Cu7Zn2 in No. 189 by r2SCAN meta-GGA -> modulus of rigidity 43.2 GPa, tensile modulus 118 GPa, Poisson ratio (ν) 0.37, density 8.90 g/cm3, bulk modulus (K) 147 GPa, universal elastic anisotropy index 1.6
PaHfO4 in No. 13 by r2SCAN meta-GGA -> modulus of rigidity 77 GPa, tensile modulus 199 GPa
Mn2TiTe6 in No. 12 by r2SCAN+rVV10 -> modulus of rigidity 12.9 GPa, tensile modulus 33.6 GPa, Poisson ratio (ν) 0.31, density 6.20 g/cm3, bulk modulus (K) 27.4 GPa, universal elastic anisotropy index 1.8
CoZn3 in No. 139 by r2SCAN meta-GGA -> modulus of rigidity 57.3 GPa, tensile modulus 149 GPa, Poisson ratio (ν) 0.30, density 8.37 g/cm3, bulk modulus (K) 126 GPa, universal elastic anisotropy index 1.7